{"compound": "trigonal SrPtSO₆", "space_group": "#149", "method": "HSE06+BSE", "energy of the first bright exciton [eV]": 2.975}